DFT results

Compound, Symmetry, System, Theory, Remark, Result
hexagonal AlNb4C2As, #187, -, MACE-MPA-0 (machine-learned potential), -, shear modulus (VRH average) 90.04 GPa; Hill-averaged Young's modulus 229.8 GPa; C11 279.0 GPa; C12 106.5 GPa; C13 124.7 GPa; C33 269.9 GPa
monoclinic TiZrSe3Te, #8, -2% biaxial strain in the (100) plane, r²SCAN+rVV10, -, average volume per atom 24.7 Å3/atom
Ca2GeTe4, Pnma, -, r²SCAN+rVV10, -, germanium 4s occupation number per atom 1.4; occupied Ge 4s band center relative to the valence band maximum -9.04 eV; germanium 4p occupation number per atom 2.4; tellurium 5s occupation number per atom 1.8; occupied Te 5s band center relative to the valence band maximum -10.24 eV; tellurium 5p occupation number per atom 4.8
WP2(010) [Cmc21] on an InAs(100) [F-43m] substrate, -, -, r²SCAN+rVV10, -, shortest interatomic distance across the interface 2.26 angstrom; potential step due to the interface dipole 0.03 eV
Sr2Au6InGa, C2/m, -, r²SCAN, -, average volume per atom 24.1 Å3/atom
Na4CrIr3S8, R-3m, -, r²SCAN shifted to the HSE06 gap, -, calculated absorption onset energy minus bandgap 0.08 eV; direct absorption onset at α = 10 μm⁻¹ 2.64 eV; coefficient of direct absorption for 589 nm light 0.16 per μm; ideal PCE at 0.5 μm absorber thickness (direct transitions only) 18.0 %
La3Zn4Ga4, Immm, -, r²SCAN, -, second-order elastic constant C44 50.2 GPa; second-order elastic constant C55 44.3 GPa; second-order elastic constant C66 44.9 GPa
tetragonal ZnAuZrSc, #99, -, GGA-PBEsol, -, lowest optical phonon frequency at Γ (imaginary shown as negative) 90.56 cm^-1
trigonal K3HCl2, #164, -, HSE, -, calculated bandgap energy 4.81 eV
non-crystalline Zr24.2Si4.4Ti3.4Al1.7O66.4, -, -, r²SCAN with HSE06's shift, a learned potential made the glass, calculated Tauc gap energy ET 4.552 eV; n (λ = 633 nm) 2.110
La4MnSe7, Cm, "(010) surface, ending in La4MnSe7 over La4MnSe7, from the bulk band edges", r²SCAN+rVV10, -, surface EA 4.22 eV
Ta2Si(101) [I4/mcm] on a TaON(111) [P21/c] substrate, -, -, r²SCAN+rVV10, -, shortest interatomic distance across the interface 1.91 angstrom; potential step due to the interface dipole -0.50 eV